Q: What does revTPSS give for lanthanum scandate (LaScO3) (R3c, rhombohedral) (remark: doubtful: the cell and its end members may not have kept one structure)?
A: The energy of mixing ΔE_mix (reference states: La2O3 and Sc2O3, both in space group R-3c) is -84.75 meV per atom.